DFT results

With DFT-r2SCAN, we obtain for Zn4P2Se in I-4m2 (gap: HSE06, wavelength: 589, thickness: 500) a calculated Kane energy parameter of the lowest vertical band-to-band transition of 1.86 eV. Calculations on the calcium thorium niobium oxide CaThNb2O8 in C2 with DFT-r2SCAN yield a calculated Kane energy parameter of the lowest vertical band-to-band transition of 0.25 eV. Calculations on W2O5Cl2 in Fmm2 with r2SCAN+D4 yield a calculated Kane energy parameter of the lowest vertical band-to-band transition of 1.58 eV. With r2SCAN+rVV10, we obtain for RbZn4As3 in R-3m a calculated Kane energy parameter of the lowest vertical band-to-band transition of 0.84 eV and a calculated absorption onset offset E_onset − E_g of 0.88 eV. With DFT-r2SCAN, we obtain for the lithium barium phosphide LiBaP in P-6m2 a calculated Kane energy parameter of the lowest vertical band-to-band transition of 2.95 eV. With DFT-r2SCAN, we obtain for Na4Sn4C6O12F6 in P-1 a calculated Kane energy parameter of the lowest vertical band-to-band transition of 0.00 eV. With r2SCAN+rVV10, we obtain for Ta2SeI6 in P-1 (gap: HSE06, wavelength: 589, thickness: 500) a calculated Kane energy parameter of the lowest vertical band-to-band transition of 0.07 eV. With r2SCAN+rVV10, we obtain for GeTe in Pmc21 a calculated Kane energy parameter of the lowest vertical band-to-band transition of 5.73 eV and a calculated absorption onset offset E_onset − E_g of 0.19 eV. With r2SCAN+rVV10, we obtain for the indium chloride InCl3 in C2/m a calculated Kane energy parameter of the lowest vertical band-to-band transition of 1.37 eV. With DFT-r2SCAN, we obtain for CdLaSbO in P4/nmm a calculated Kane energy parameter of the lowest vertical band-to-band transition of 0.00 eV and a calculated absorption onset offset E_onset − E_g of 0.76 eV. Calculations on Ti2HfSe2S4 in Cm (gap: HSE06, wavelength: 1350, thickness: 500) with r2SCAN+D4 yield a calculated Kane energy parameter of the lowest vertical band-to-band transition of 0.10 eV. With r2SCAN+rVV10, we obtain for β-GaS a calculated Kane energy parameter of the lowest vertical band-to-band transition of 2.53 eV. With r2SCAN+rVV10, we obtain for TeBr2Cl2 in P2/c (gap: G0W0, wavelength: 589, thickness: 500) a calculated Kane energy parameter of the lowest vertical band-to-band transition of 1.83 eV. With DFT-r2SCAN, we obtain for the bismuth gold oxide BiAuO2 in P2_1/m (gap: HSE06, wavelength: 589, thickness: 500) a calculated Kane energy parameter of the lowest vertical band-to-band transition of 0.73 eV. With DFT-r2SCAN, we obtain for ordered In0.5Ga0.5S in P6_3mc a calculated Kane energy parameter of the lowest vertical band-to-band transition of 2.04 eV and a calculated absorption onset offset E_onset − E_g of 0.23 eV. Calculations on RbSbS2 in C2/c (gap: HSE06, wavelength: 589, thickness: 500) with DFT-r2SCAN yield a calculated Kane energy parameter of the lowest vertical band-to-band transition of 0.00 eV. Calculations on LiInSi2As4 in I-4 (gap: HSE06, wavelength: 589, thickness: 500) with r2SCAN+rVV10 yield a calculated Kane energy parameter of the lowest vertical band-to-band transition of 2.06 eV. Calculations on ordered Mg0.5Cd0.5SnP2 in I-4 with DFT-r2SCAN yield a calculated Kane energy parameter of the lowest vertical band-to-band transition of 3.59 eV and a calculated absorption onset offset E_onset − E_g of 0.10 eV. With r2SCAN+rVV10, we obtain for Ba3ONBr in P3m1 a calculated Kane energy parameter of the lowest vertical band-to-band transition of 0.01 eV and a calculated absorption onset offset E_onset − E_g of 0.52 eV. Calculations on the cesium oxide Cs2O2 in Immm with DFT-r2SCAN yield a calculated Kane energy parameter of the lowest vertical band-to-band transition of 0.14 eV. With r2SCAN+rVV10, we obtain for ZnMg2BN3 in Pmmm a calculated Kane energy parameter of the lowest vertical band-to-band transition of 0.00 eV. Calculations on Ba2OTe in P4/nmm with DFT-r2SCAN yield a calculated Kane energy parameter of the lowest vertical band-to-band transition of 0.00 eV. Calculations on Sr2LiNCl2 in P-3m1 with DFT-r2SCAN yield a calculated Kane energy parameter of the lowest vertical band-to-band transition of 0.26 eV. With DFT-r2SCAN, we obtain for MgZn2P2 in P-3m1 a calculated Kane energy parameter of the lowest vertical band-to-band transition of 0.00 eV.